Cr3Ta7O19 (space group Pm) / r2SCAN / cell volume: 692.5 Å³ / number of atoms in the cell: 58
TiNb2Te4Se2 (space group R3m) / r2SCAN+rVV10 / volume of the unit cell (hexagonal axes, Z = 3): 695.0 Å³ / volume per atom: 25.74 Å³
Mg2BeF6 (space group P-31m) / r2SCAN0 / volume of the unit cell: 81.99 Å³ / number of atoms in the cell: 9
GaScO3 (space group R3m) / PBEsol / cell volume V (hexagonal axes): 173.5 Å³ / number of formula units Z: 3
Mg6HfO8 (space group Fm-3m) / PBEsol / unit-cell volume (Z = 4): 629.6 Å³
WAlSi (space group P3_112) / r2SCAN / cell volume: 127.5 Å³ / number of formula units Z: 3 / volume per atom: 14.17 Å³
CuCdScS3 (space group Cm) / SevenNet-l3i5 (machine-learned potential) / unit-cell volume (Z = 2): 275.9 Å³
NaCaNbBiO6 (space group F-43m) / r2SCAN / cell volume V: 565.1 Å³ / number of atoms in the cell: 40 / volume per atom: 14.13 Å³
Ca6Ag6SbAsP4 (space group P-6) / r2SCAN / unit cell volume (Z = 1): 378.3 Å³
ordered Zn0.75Cd0.25S0.5Se0.25Te0.25 (space group Cm) / Stillinger-Weber (force field) / unit cell volume: 766.1 Å³ / number of atoms in the cell: 32
FrGaF4 (space group P-62m) / r2SCAN / cell volume (18 atoms): 319.3 Å³ / volume per atom: 17.74 Å³
Y4Ga2O9 (space group P2_1/c) / r2SCAN / cell volume V: 841.2 Å³ / number of formula units Z: 4
Zr3Ti6C2N (space group C2/m) / HSE06 / unit cell volume (24 atoms): 371.6 Å³
KW2N3 (space group P-6m2) / r2SCAN / cell volume: 69.12 Å³ / number of atoms in the cell: 6
BaMgInSn2 (space group I-4m2) / r2SCAN / conventional cell volume (10 atoms): 303.7 Å³
Pd2TeS3 (space group Pc) / PET-MAD-S 1.6 (machine-learned potential) (remark: doubtful: it relaxed to a cell whose proportions differ from the given one's by over 8%) / cell volume: 264.0 Å³ / number of formula units Z: 2
Ni6Sn2Si (space group P-62m) / r2SCAN / cell volume V (Z = 1): 118.4 Å³ / volume per atom: 13.15 Å³
Tl2Zr(BO3)2 (space group R-3m) / optB86b-vdW / unit cell volume (hexagonal axes, 33 atoms): 468.6 Å³ / volume per atom: 14.20 Å³
Cr4CN (space group I-4m2) / MACE-MPA-0 (machine-learned potential) / unit-cell volume: 116.6 Å³ / number of atoms in the cell: 12 / volume per atom: 9.717 Å³
Ga4P2AsSb (space group I-4) / r2SCAN / cell volume V: 364.3 Å³ / number of atoms in the cell: 16
NaPaKr2Cl6 (space group P-3m1) / r2SCAN+rVV10 / cell volume V (Z = 1): 329.8 Å³ / volume per atom: 32.98 Å³
AlCu (space group Pm-3m) / r2SCAN / unit cell volume: 25.84 Å³ / number of formula units Z: 1
sillenite Bi12GeO20 / B3LYP / unit cell volume: 1124 Å³ / number of atoms in the cell: 66
Na4InBr5 (space group I4/mmm) / r2SCAN+rVV10 / volume of the conventional unit cell (20 atoms): 564.0 Å³ / volume per atom: 28.20 Å³
Mo12SnPb3 (space group Fm-3) / PBEsol / unit cell volume (Z = 4): 1063 Å³
NbTiCN (space group P3m1) / MACE-MPA-0 (machine-learned potential) / unit-cell volume: 43.22 Å³ / number of atoms in the cell: 4
Y5C (space group R-3m) / PBEsol / unit cell volume (hexagonal axes, 18 atoms): 481.3 Å³ / volume per atom: 26.74 Å³
NbWMn2 (space group Pm-3m) / PBEsol / cell volume V (Z = 4): 214.7 Å³
SbICl2 (space group P2_1/m) / rev-vdW-DF2 / volume of the unit cell (8 atoms): 254.0 Å³
Sn2HfSiO8 (space group Cmm2) / MACE-MPA-0 (machine-learned potential) / cell volume (Z = 2): 271.2 Å³
Ge2ZrTiO6 (space group R3m) / PBEsol / unit cell volume (hexagonal axes): 391.8 Å³ / number of formula units Z: 3
elemental silicon-I / GFN1-xTB (tight binding) / unit cell volume (8 atoms): 175.9 Å³